| crystal | symmetry | theory | result |
|---|---|---|---|
| Er$_{2}$Ti$_{3}$Si$_{4}$ | #92 | r2SCAN | stiffness coefficient c$_{11}$ 220 GPa; stiffness coefficient c$_{12}$ 81.1 GPa; stiffness coefficient c$_{13}$ 60.3 GPa; stiffness coefficient c$_{33}$ 255 GPa; stiffness coefficient c$_{44}$ 83.1 GPa; stiffness coefficient c$_{66}$ 110 GPa |
| Hf$_{2}$Zr$_{3}$Zn$_{3}$ | #71 | r2SCAN | stiffness coefficient c$_{11}$ 151 GPa; stiffness coefficient c$_{12}$ 93.2 GPa; stiffness coefficient c$_{13}$ 88.2 GPa; stiffness coefficient c$_{22}$ 165 GPa; stiffness coefficient c$_{23}$ 55.1 GPa; stiffness coefficient c$_{33}$ 198 GPa |